{"formula": "SrCO₃(001)/ScAlN₂(100) [wurtzite (11-20)] stack", "xc": "r²SCAN+rVV10", "separation work [J/m^2]": 1.12, "smallest cross-interface atomic separation [Å]": 2.20, "dipole potential step across the interface [eV]": -1.64}
{"formula": "double perovskite Ca₂FeSbO₆", "case": "(010) surface, 2 O termination above Ca, from the bulk band edges", "xc": "HSE", "E_vac − E_VBM [eV]": 7.36}
{"formula": "tantalum chromium carbide (Ta₂Cr₂C₃)", "sg": "C2/m", "case": "(201) surface, spin-paired calculation", "xc": "GGA-PBEsol", "specific surface energy [J/m^2]": 2.45}
{"formula": "francium thorium fluoride (Fr₂ThF₆)", "sg": "P6̄2m", "xc": "r²SCAN", "electron eff. mass (ab plane) [m_0]": 0.92, "electron effective mass along c [m_0]": 0.48}
{"formula": "iron germanide (Fe₅Ge₂)", "sg": "C2/m", "case": "(112) surface", "xc": "r²SCAN", "O adsorption energy (r2SCAN) [eV]": -0.668}
{"formula": "olivine-type Mg₂GeS₄", "case": "H at an interstitial site, at the allowed chemical potentials that minimize its formation energy", "xc": "r²SCAN with HSE06 band edges", "formation energy (EF = Eg/2) [eV]": 1.50}
{"formula": "calcium zinc oxide (Ca₂ZnO₃)", "sg": "Immm", "case": "negative charge carriers (e⁻)", "xc": "HSE06 + spin-orbit coupling", "thermoelectric power at 600 K and a carrier density of 1e+18 cm⁻³ [uV/K]": -456, "thermoelectric power at 600 K and a carrier density of 1e+19 cm⁻³ [uV/K]": -263, "thermoelectric power at 600 K and a carrier density of 1e+20 cm⁻³ [uV/K]": -99}
{"formula": "CsZnCoH6", "sg": "P312", "case": "at 3 GPa", "xc": "GLLB-SC", "harmonic mean of the directional hole effective masses [m_0]": 1.363}